Within DFT (LDA), substitutional lead on the indium site in Ca5In [No. 123] (1 in 4) is found to have an average DOS within approximately ±0.4 eV of the Fermi level of 0.975 states/eV per atom.

Substitutional hafnium on the scandium site in Sc2IrAl [No. 225] (1 in 16) was studied in vdW-DF, where its average DOS within approximately ±0.4 eV of the Fermi level equals 0.457 states/eV per atom.

Within OFR2, AgPd3Au2Sn8 [Pm] is found to have an average DOS within approximately ±0.4 eV of the Fermi level of 0.369 states/eV per atom.

Within MN12-SX, Y3PAs2 [No. 139] is found to have an average DOS within approximately ±0.4 eV of the Fermi level of 0.044 states/eV per atom.